Simulation summary

Within r²SCAN, NbPtGa [P63/mmc] is found to have a ΔE_hull of 84 meV atom⁻¹, a cohesive energy of 5.62 eV atom⁻¹, a total DOS at the Fermi energy of 0.55 per eV per atom, a bare linear specific-heat coefficient γb of 3.87 mJ/(mol K²), a mass density of 12.55 g/cc and a spin-orbit-corrected formation energy per atom of -0.629 eV atom⁻¹.
LaAu2Al5 [Immm] was studied in r²SCAN, where its ΔE_hull equals 68 meV atom⁻¹, its cohesive energy equals 4.16 eV atom⁻¹, its total DOS at the Fermi energy equals 0.32 per eV per atom, its bare linear specific-heat coefficient γb equals 5.92 mJ/(mol K²), its mass density equals 7.19 g/cc and its spin-orbit-corrected formation energy per atom equals -0.591 eV atom⁻¹.
LaCoHf2N4 [Immm] was studied in PET-OMat, harmonic, on a structure that the potential relaxed and DFT didn't, where its upper-to-lower edge frequency ratio of the lowest phonon band gap (machine-learning potential, 1 if no gap) equals 1.09, its EZP (ML potential) equals 60.7 meV atom⁻¹ and its MLIP vibrational entropy S_vib at 298 K equals 170.4 J/(mol K).
C4H6MnN6O3 [P21/c] was studied in r2SCAN+rVV10, where its vibrational entropy S_vib at T = 50 K equals 36 J/(mol K), its vibrational entropy S_vib at T = 100 K equals 106 J/(mol K), its vibrational entropy S_vib at T = 200 K equals 232 J/(mol K), its vibrational entropy S_vib at T = 298 K equals 334 J/(mol K), its vibrational entropy S_vib at T = 600 K equals 558 J/(mol K) and its vibrational entropy S_vib at T = 1000 K equals 756 J/(mol K).
Within r²SCAN, SrAg2Zn4 [I4/mmm] is found to have a ΔE_hull of 67 meV atom⁻¹, a cohesive energy of 2.08 eV atom⁻¹, a total DOS at the Fermi energy of 0.30 per eV per atom, a bare linear specific-heat coefficient γb of 4.90 mJ/(mol K²) and a mass density of 7.34 g/cc.
a LaYCo2(010) slab [Amm2] (8.0 Å thick layer) was studied in PBEsol+DMFT, where its electronic specific-heat coefficient γ equals 12.692 mJ/(mol K²).
LaAm4O(BO3)3 [Cm] was studied in r²SCAN, where its ΔE_hull equals 60 meV atom⁻¹, its cohesive energy equals 6.28 eV atom⁻¹, its total DOS at the Fermi energy equals 0.06 per eV per atom, its bare linear specific-heat coefficient γb equals 2.7 mJ/(mol K²), its mass density equals 8.27 g/cc and its spin-orbit-corrected formation energy per atom equals -2.917 eV atom⁻¹.
Within r2SCAN+U, cesium tetrafluoromanganate(II) (Cs2MnF4) [I4/mmm] is found to have a vibrational entropy S_vib at T = 50 K of 34.3 J/(mol K), a vibrational entropy S_vib at T = 100 K of 92.4 J/(mol K), a vibrational entropy S_vib at T = 200 K of 184.1 J/(mol K), a vibrational entropy S_vib at T = 298 K of 247.1 J/(mol K), a vibrational entropy S_vib at T = 600 K of 364.7 J/(mol K) and a vibrational entropy S_vib at T = 1000 K of 452.9 J/(mol K).
CuGaSiSe4 [I-4] was studied in r²SCAN, where its vibrational entropy S_vib at T = 50 K equals 30.8 J/(mol K), its vibrational entropy S_vib at T = 100 K equals 86.8 J/(mol K), its vibrational entropy S_vib at T = 200 K equals 176.4 J/(mol K), its vibrational entropy S_vib at T = 298 K equals 238.7 J/(mol K), its vibrational entropy S_vib at T = 600 K equals 354.9 J/(mol K) and its vibrational entropy S_vib at T = 1000 K equals 443.1 J/(mol K).
Ag5Ga2Sn2 [P-1] was studied in r²SCAN, where its ΔE_hull equals 105 meV atom⁻¹, its cohesive energy equals 2.86 eV atom⁻¹, its total DOS at the Fermi energy equals 0.28 per eV per atom, its bare linear specific-heat coefficient γb equals 6.03 mJ/(mol K²), its mass density equals 8.55 g/cc and its spin-orbit-corrected formation energy per atom equals 0.096 eV atom⁻¹.
Within r²SCAN, CuScS2 [P3m1] is found to have a vibrational entropy S_vib at T = 50 K of 9.6 J/(mol K), a vibrational entropy S_vib at T = 100 K of 34.0 J/(mol K), a vibrational entropy S_vib at T = 200 K of 81.2 J/(mol K), a vibrational entropy S_vib at T = 298 K of 115.6 J/(mol K), a vibrational entropy S_vib at T = 600 K of 181.6 J/(mol K) and a vibrational entropy S_vib at T = 1000 K of 232.0 J/(mol K).
Within r²SCAN, Y4CoCu3 [P4/mmm] is found to have a ΔE_hull of 21 meV atom⁻¹, a cohesive energy of 4.30 eV atom⁻¹, a total DOS at the Fermi energy of 0.66 per eV per atom, a bare linear specific-heat coefficient γb of 12.48 mJ/(mol K²) and a mass density of 6.13 g/cc.